Simulation summary

BEEF-vdW run on Mg4CuO5 [I4/m, No. 87] (remark: other calculations of this phase find no net moment) finished: total magnetic moment = 0.71 μB per formula unit
TM run on Gd3ScS [Pm-3m, No. 221] (remark: another spin order may be lower) finished: total magnetic moment = 23.26 μB per formula unit